tetragonal OsOCl₃ [P4₂/mnm] by r2SCAN+rVV10 → magnetic moment 0.00 μB per atom
tetragonal CeRuAsO [P4/nmm] by DFT (r2SCAN) → elastic stiffness constant C11 209 GPa, elastic stiffness constant C12 86.4 GPa, elastic stiffness constant C13 63.4 GPa, elastic stiffness constant C33 93.0 GPa, elastic stiffness constant C44 49.9 GPa, elastic stiffness constant C66 101 GPa
aluminum nitride (AlN), Be_Al-Be_Al pair by DFT (r2SCAN) → pair binding energy for (Be_Al-Be_Al)′ formed from Be_Al′ + Be_Al× (> 0 is attractive) 0.26 eV, pair binding energy for (Be_Al-Be_Al)′′ formed from Be_Al′ + Be_Al′ (> 0 is attractive) -0.59 eV
monoclinic Ge₁₀SiC [Cm], Geᵢ× defect, 36-atom supercell, elemental reference states by DFT (r2SCAN) → formation enthalpy 1.03 eV
tetragonal YSbS [I4/mmm], Mössbauer hyperfine parameters of 121Sb by DFT (r2SCAN) → chemical isomer shift of antimony with respect to InSb -0.99 mm/s, quadrupolar coupling constant at the Sb nucleus 15.15 mm/s, main component Vzz of the EFG tensor at Sb -34.6 ×10²¹ V/m², quadrupole asymmetry parameter for antimony 0.05
KHF2 [R-3m] by r2SCAN+D3(BJ) → calculated band gap Eg 7.42 eV
trigonal Al₂B [P-3m1], in the Al₂C lattice by r2SCAN+D3(BJ) → min. optical phonon freq. at Γ (imag. as negative) 289.2 1/cm
Ga4SiO8 [C2/m] by DFT (r2SCAN) → Fröhlich effective mass for holes 6.3 m_e, Frohlich mass (electron) 0.32 m_e
monoclinic GePO₃F [P2₁/c] by r2SCAN+rVV10 → exfoliation energy normalised by in-plane area 17.0 meV/Å^2, per-atom exfoliation energy 39 meV atom⁻¹, monolayer ionization energy 7.17 eV, monolayer electron affinity 2.22 eV, vertical distance between the top and bottom atoms of a layer 4.75 Å
LiZnSb [F-43m], holes by r2SCAN + spin-orbit coupling (remark: The undoped crystal's own electrons and holes change the coefficient by 10 μV/K or more up to 10¹⁸ per cm³ at 900 K, and the second set's often at heavier doping and lower temperature too. Those values hang on the gap, and on giving electrons and holes the same relaxation time. r2SCAN usually makes a gap too narrow. HSE06 gives these bands a gap of 1.17 eV) → Seebeck coefficient S at room temperature and doping concentration 1e+18 cm⁻³ 381 μV/K, Seebeck coefficient S at room temperature and doping concentration 1e+19 cm⁻³ 194 μV/K, Seebeck coefficient S at room temperature and doping concentration 1e+20 cm⁻³ 67 μV/K
P4/nmm BiOI(001) deposited on F-43m ZnSe(100) by r2SCAN+rVV10 → work per unit area to separate the interface into two free surfaces 0.35 J m-2, shortest interatomic distance across the interface 3.24 Å, interface dipole potential -0.65 eV
rhombohedral KBe₂BO₃H₂ [R32] by SevenNet-l3i5 (machine-learned potential) (remark: doubtful: it relaxed to a cell whose proportions differ from the given one's by over 8%) → mean atomic volume 12.3 Å3/atom
P4/mmm TiAlN₂(001) [rock salt (100)] deposited on F-43m InAs(110) by r2SCAN+rVV10 (remark: this method failed a lab check: work of separation) → work per unit area to separate the interface into two free surfaces 1.19 J m-2
trigonal MgBe₂As₂ [P-3m1] by r2SCAN shifted to the HSE06 gap → calculated absorption onset relative to the band gap 2.41 eV, E_onset (direct absorption, α = 10/μm) 3.57 eV, direct absorption coefficient at 589 nm 0.00 per μm, ideal solar cell efficiency for a 0.5 μm thick absorber with direct absorption only 0.4 %
cubic Mn₂NbSi [Fm-3m], double counting: fixed, bands: pbesol, kelvin: 600 by PBEsol+DMFT at 600 K with a fixed double counting, paramagnetic → charge gap of the paramagnetic DMFT solution 0.0 eV, correlation-induced mass enhancement calculated with DMFT 1.80, DMFT Sommerfeld coefficient Cel/T per formula unit 20.8 mJ/(mol K²), largest long-time local moment (z component, paramagnetic DMFT) 0.70 μ_B, maximum instantaneous local moment along a single axis (DMFT) 2.08 μ_B
monoclinic Cs₂HfCl₄Br₂ [C2/m], (100) surface, film 12.7 angstroms in thickness by hybrid DFT (HSE06) → average nearest-neighbour interatomic distance 2.745 Å, distance between the top and bottom atomic planes of the slab 10.90 Å, closest atom–atom distance 2.443 Å